formula & symmetry & method & result \\
\hline
Cu$_{2}$CoF$_{8}$ & P$\bar{1}$ & r2SCAN+U+rVV10 & Cu-site V$_{zz}$ 14.6 ×10²¹ V/m²; asymmetry parameter η of the Cu EFG tensor 0.48; modulus of the copper nuclear quadrupole coupling e²Qq/h 77.6 MHz; maximum copper nuclear quadrupole resonance (NQR) frequency 40.3 MHz; Co-site V$_{zz}$ 19.0 ×10²¹ V/m²; asymmetry parameter η of the Co EFG tensor 0.54 \\
RbSrTiBr$_{6}$ & Cc & r2SCAN+U+rVV10 & Rb-site V$_{zz}$ 2.67 ×10²¹ V/m²; asymmetry parameter η of the Rb EFG tensor 0.08; modulus of the rubidium nuclear quadrupole coupling e²Qq/h 8.61 MHz; maximum rubidium nuclear quadrupole resonance (NQR) frequency 4.31 MHz; Sr-site V$_{zz}$ 2.57 ×10²¹ V/m²; asymmetry parameter η of the Sr EFG tensor 0.31 \\
Fr$_{2}$PS$_{5}$ & P$\bar{1}$ & r2SCAN+rVV10 & P-site V$_{zz}$ 4.44 ×10²¹ V/m²; asymmetry parameter η of the P EFG tensor 0.29 \\
ScTa2Co9 & R-3m & r²SCAN & Sc-site V$_{zz}$ 2.77 ×10²¹ V/m²; asymmetry parameter η of the Sc EFG tensor 0.00; modulus of the scandium nuclear quadrupole coupling e²Qq/h 14.7 MHz; maximum scandium nuclear quadrupole resonance (NQR) frequency 3.16 MHz; Ta-site V$_{zz}$ 16.9 ×10²¹ V/m²; asymmetry parameter η of the Ta EFG tensor 0.00 \\
TmZn2 & Imma & r²SCAN & Zn-site V$_{zz}$ 5.35 ×10²¹ V/m²; asymmetry parameter η of the Zn EFG tensor 0.02; modulus of the zinc nuclear quadrupole coupling e²Qq/h 15.8 MHz; maximum zinc nuclear quadrupole resonance (NQR) frequency 4.73 MHz \\
YScHf$_{2}$N$_{4}$ & Imma & r²SCAN & Y-site V$_{zz}$ 2.14 ×10²¹ V/m²; asymmetry parameter η of the Y EFG tensor 0.30; Sc-site V$_{zz}$ 0.43 ×10²¹ V/m²; asymmetry parameter η of the Sc EFG tensor 0.70; modulus of the scandium nuclear quadrupole coupling e²Qq/h 2.28 MHz; maximum scandium nuclear quadrupole resonance (NQR) frequency 0.464 MHz \\
PbVOF$_{5}$ & Pbcm & r²SCAN & Pb-site V$_{zz}$ -20.2 ×10²¹ V/m²; asymmetry parameter η of the Pb EFG tensor 0.06; V-site V$_{zz}$ -6.34 ×10²¹ V/m²; asymmetry parameter η of the V EFG tensor 0.03; modulus of the vanadium nuclear quadrupole coupling e²Qq/h 7.97 MHz; maximum vanadium nuclear quadrupole resonance (NQR) frequency 1.71 MHz \\
Mn$_{2}$Ru(CN)$_{6}$ & P$\bar{3}$1m & r²SCAN & Mn-site V$_{zz}$ 0.195 ×10²¹ V/m²; asymmetry parameter η of the Mn EFG tensor 0.00; modulus of the manganese nuclear quadrupole coupling e²Qq/h 1.55 MHz; maximum manganese nuclear quadrupole resonance (NQR) frequency 0.466 MHz; Ru-site V$_{zz}$ -2.93 ×10²¹ V/m²; asymmetry parameter η of the Ru EFG tensor 0.00 \\